First-principles data

r²SCAN run on YAu2Ge (yttrium gold germanide) (Cmcm) finished: colour CIELAB (L*) = 79, colour CIELAB (a*) = -3, colour CIELAB (b*) = 0.00, colour CIELAB (C*) = 3
r²SCAN run on SSeTeZn3 (Cm) finished: lowest optical phonon at the zone centre (negative if imaginary) = 63.27 cm⁻¹, mean electronic relative permittivity = 6.634, long-wavelength refractive index (mean over directions) = 2.576
r2SCAN+rVV10 run on KTbHgBr6 (potassium terbium mercury bromide) (P-31c) finished: electron mass (in the ab plane) = 0.80 m_e, electron mass (along c) = 4.8 m_e
r²SCAN run on Fe4Co (Fmmm) finished: nearest neighbours (Fe–Co) = 2.44 Å, nearest neighbours (Fe–Fe) = 2.47 Å
r²SCAN run on B2 AlIr finished: nearest neighbours (Ir–Al) = 2.59 Å
r2SCAN+rVV10 run on F2OSn (Pca21) finished: hole density of states mass = 8.5 m_e, effective density of valence states at 300 K = 6.2e+20 per cm³, distance to the next valence band = 0.05 eV
HSE06 run on BaAgScSe3 (barium silver scandium selenide) (P21/m), selenium vacancy, site 2e at 0.73 0.25 0.95 (remark: further charges may be stable) finished: transition level above valence band (+2/0) = 0.40 eV, transition level below conduction band (+2/0) = 1.02 eV
r²SCAN run on Lu2PBi (P4/nmm) finished: volume = 28.5 Å³ per atom
r²SCAN run on Cr23C6-type B6Fe23 (Fm-3m) finished: bulk modulus = 190 GPa
r²SCAN run on FeRhPt2 (P4/mmm) finished: mean interband ε2 from 800 to 2500 nm = 51
r²SCAN run on intermetallic MnGa4 (Im-3m), +2% biaxial strain in the (110) plane, other dimensions held (remark: not the ground state) finished: net magnetic moment = 0.18 μB per atom
r²SCAN run on intermetallic Pt4Cu3Ga (P4/mmm) finished: field gradient Vzz (Ga) = 0.07 ×10²¹ V/m², field gradient's asymmetry (Ga) = 0.00, quadrupole coupling size (Ga) = 0.306 MHz, highest NQR line (Ga) = 0.153 MHz
r²SCAN run on BaCoO2 (barium cobalt oxide) (C2) finished: largest altermagnetic splitting = 0.10 eV, mean altermagnetic splitting = 0.024 eV, lead of the best altermagnetic order over the best other = 0.0 meV per magnetic atom
r²SCAN run on Ni10SnP3 (nickel tin phosphide) (P-3m1) finished: mean Bader basin volume (Ni) = 10.6 Å³, mean Bader basin volume (Sn) = 15.8 Å³, mean Bader basin volume (P) = 12.4 Å³
r2SCAN + spin-orbit coupling run on VS (P63/mmc) finished: orbital moments (spins along c, V) = -0.022 μB, orbital moments (spins along [120], V) = -0.019 μB
r2SCAN+rVV10 run on MgCd2Te3 (Cc), (010) surface, ending in MgCdTe2 over Cd2Te2 finished: outer atoms move out from slab middle (Te) = 0.22 Å, outer atoms move out from slab middle (Cd) = -0.57 Å, outer atoms move out from slab middle (Mg) = -0.54 Å
r²SCAN run on Rb3TlAc2O6 (rubidium thallium actinium oxide) (C2/m) finished: calculated least direct gap = 1.90 eV, calculated band gap with spin-orbit coupling = 1.72 eV
r²SCAN run on intermetallic Cu5Ga4 (P-1) finished: permittivity at 633 nm (ε1) = -19, permittivity at 633 nm (ε2) = 16
r²SCAN run on intermetallic Mg4IrPtAl2 (P-6m2), at 4 GPa finished: volume = 16.9 Å³ per atom
r²SCAN run on Sr2CaAl2P4 (strontium calcium aluminum phosphide) (C2/m) finished: quadrupole coupling size (Ca) = 4.02 MHz, highest NQR line (Ca) = 0.861 MHz, field gradient Vzz (Al) = -2.00 ×10²¹ V/m², field gradient's asymmetry (Al) = 0.28, quadrupole coupling size (Al) = 7.09 MHz, highest NQR line (Al) = 2.09 MHz
r2SCAN+rVV10 run on CdCsRbSnTe4 (Fdd2), (011) surface plane finished: surface energy = 0.17 J/m²
HSE06 run on bixbyite In2O3 (Ia-3), Zn on In's site next to a vacancy of In (remark: the host may rearrange around Zn_In–v_In(+1); the host may rearrange around v_In(+1)) finished: binding energy (positive if they attract) (Zn_In(0) + v_In(+1) → Zn_In–v_In(+1)) = 1.30 eV
r²SCAN run on dysprosium oxysulfate (Dy2O2(SO4)) (C2/c) finished: electron Frohlich coupling = 3.54, electron polaron binding = 209 meV, electron polaron mass = 2.6 m_e, hole Frohlich coupling = 6.31, mean longitudinal polar phonon = 56 meV
HSE06 run on BiSc2IrO8 (bismuth scandium iridium oxide) (Cmmm), (010) surface plane, outermost layer 2 O, subsurface BiSc2IrO4, from the bulk band edges finished: surface electron affinity = 5.70 eV